At the r2SCAN+U and HSE06 level, GaZrMoO6 (P4_2nm) shows a stiffness coefficient c11 of 295 GPa, a stiffness coefficient c12 of 193 GPa, a stiffness coefficient c13 of 165 GPa, a stiffness coefficient c33 of 402 GPa, a stiffness coefficient c44 of 99.8 GPa and a stiffness coefficient c66 of 191 GPa. At the r2SCAN+rVV10 level, tolbachite (CuCl2) shows a stiffness coefficient c44 of 5.9 GPa, a stiffness coefficient c55 of 7.1 GPa, a stiffness coefficient c66 of 12.9 GPa, a stiffness coefficient c15 of 1.9 GPa, a stiffness coefficient c25 of -1.3 GPa and a stiffness coefficient c35 of 0.8 GPa. At the r2SCAN+U level, LaMgFeSnO6 (Pc) shows a stiffness coefficient c11 of 290 GPa, a stiffness coefficient c12 of 128 GPa, a stiffness coefficient c13 of 116 GPa, a stiffness coefficient c22 of 302 GPa, a stiffness coefficient c23 of 113 GPa and a stiffness coefficient c33 of 256 GPa. At the r2SCAN+rVV10 level, C6H4BF3O2 (P-1) shows a stiffness coefficient c24 of -0.4 GPa, a stiffness coefficient c25 of -2.0 GPa, a stiffness coefficient c26 of -5.4 GPa, a stiffness coefficient c34 of 0.3 GPa, a stiffness coefficient c35 of 17.4 GPa and a stiffness coefficient c36 of -3.4 GPa. According to r2SCAN+U, Ca2NiAsO6 (P2_1/m) has a stiffness coefficient c44 of 107 GPa, a stiffness coefficient c55 of 47.3 GPa, a stiffness coefficient c66 of 100 GPa, a stiffness coefficient c15 of -10.1 GPa, a stiffness coefficient c25 of 3.7 GPa and a stiffness coefficient c35 of -10.8 GPa. According to r2SCAN+U, Ba2La2NiTe2O12 (R-3) has a stiffness coefficient c15 of -0.9 GPa. According to r2SCAN, Na4PuMo4O16 (I4_1/a) has a stiffness coefficient c16 of -6.1 GPa. According to r2SCAN+rVV10, La2RhBi4 (P-4m2) has a stiffness coefficient c11 of 90.6 GPa, a stiffness coefficient c12 of 75.0 GPa, a stiffness coefficient c13 of 37.4 GPa, a stiffness coefficient c33 of 79.4 GPa, a stiffness coefficient c44 of 18.7 GPa and a stiffness coefficient c66 of 42.9 GPa. According to r2SCAN+rVV10, YSc5Sb6 (C2/m) has a stiffness coefficient c11 of 123 GPa, a stiffness coefficient c12 of 38.0 GPa, a stiffness coefficient c13 of 51.6 GPa, a stiffness coefficient c22 of 123 GPa, a stiffness coefficient c23 of 51.9 GPa and a stiffness coefficient c33 of 109 GPa. According to r2SCAN, VRuPd (Cmc2_1) has a stiffness coefficient c44 of 73.4 GPa, a stiffness coefficient c55 of 102 GPa and a stiffness coefficient c66 of 72.1 GPa. According to r2SCAN, NbCoNiZn (F-43m) has a stiffness coefficient c11 of 257 GPa, a stiffness coefficient c12 of 156 GPa and a stiffness coefficient c44 of 130 GPa. According to r2SCAN, MgPdAl (Imma) has a stiffness coefficient c11 of 194 GPa, a stiffness coefficient c12 of 36.5 GPa, a stiffness coefficient c13 of 79.4 GPa, a stiffness coefficient c22 of 232 GPa, a stiffness coefficient c23 of 69.2 GPa and a stiffness coefficient c33 of 187 GPa. At the r2SCAN level, Ni3Pt3Al2 (Pmmm) shows a stiffness coefficient c44 of 130 GPa, a stiffness coefficient c55 of 128 GPa and a stiffness coefficient c66 of 143 GPa. At the r2SCAN+rVV10 level, Sn2Se3S (Pm) shows a stiffness coefficient c11 of 27.5 GPa, a stiffness coefficient c12 of 12.2 GPa, a stiffness coefficient c13 of 12.3 GPa, a stiffness coefficient c22 of 116 GPa, a stiffness coefficient c23 of 31.6 GPa and a stiffness coefficient c33 of 117 GPa. According to r2SCAN, La2Ru2Ge2C (C2/m) has a stiffness coefficient c11 of 200 GPa, a stiffness coefficient c12 of 62.8 GPa, a stiffness coefficient c13 of 43.7 GPa, a stiffness coefficient c22 of 194 GPa, a stiffness coefficient c23 of 84.6 GPa and a stiffness coefficient c33 of 138 GPa. According to r2SCAN+rVV10, InGaSeS (P3m1) has a stiffness coefficient c11 of 88.8 GPa, a stiffness coefficient c12 of 25.7 GPa, a stiffness coefficient c13 of 12.5 GPa, a stiffness coefficient c33 of 30.6 GPa, a stiffness coefficient c44 of 9.7 GPa and a stiffness coefficient c14 of 5.7 GPa. At the r2SCAN level, CsAgP2O6 (P21/c) shows a stiffness coefficient c44 of 18.4 GPa, a stiffness coefficient c55 of 20.4 GPa, a stiffness coefficient c66 of 12.0 GPa, a stiffness coefficient c15 of -0.3 GPa, a stiffness coefficient c25 of 7.3 GPa and a stiffness coefficient c35 of -8.0 GPa. At the r2SCAN level, AuIrS2 (R-3m) shows a stiffness coefficient c11 of 180 GPa, a stiffness coefficient c12 of 72.9 GPa, a stiffness coefficient c13 of 97.2 GPa, a stiffness coefficient c33 of 336 GPa, a stiffness coefficient c44 of 20.7 GPa and a stiffness coefficient c14 of -3.1 GPa. According to r2SCAN+rVV10, Ba2ZnSi2S7 (C2/c) has a stiffness coefficient c11 of 90.6 GPa, a stiffness coefficient c12 of 25.1 GPa, a stiffness coefficient c13 of 30.5 GPa, a stiffness coefficient c22 of 70.6 GPa, a stiffness coefficient c23 of 23.6 GPa and a stiffness coefficient c33 of 83.2 GPa. According to r2SCAN, Cu2HgGeSe3S (Cm) has a stiffness coefficient c46 of -0.4 GPa. According to r2SCAN, Zr2CO (C2/c) has a stiffness coefficient c44 of 102 GPa, a stiffness coefficient c55 of 98.8 GPa, a stiffness coefficient c66 of 167 GPa, a stiffness coefficient c15 of -8.4 GPa, a stiffness coefficient c25 of 4.0 GPa and a stiffness coefficient c35 of -6.4 GPa. At the r2SCAN+rVV10 level, LaY6Te8 (Fm-3m) shows a stiffness coefficient c11 of 146 GPa, a stiffness coefficient c12 of 14.6 GPa and a stiffness coefficient c44 of 20.2 GPa. At the r2SCAN level, Pd8Pt2Ag (C2/m) shows a stiffness coefficient c11 of 270 GPa, a stiffness coefficient c12 of 165 GPa, a stiffness coefficient c13 of 123 GPa, a stiffness coefficient c22 of 235 GPa, a stiffness coefficient c23 of 165 GPa and a stiffness coefficient c33 of 271 GPa. According to r2SCAN, Ni2B (Fddd) has a stiffness coefficient c44 of 97.0 GPa, a stiffness coefficient c55 of 106 GPa and a stiffness coefficient c66 of 111 GPa.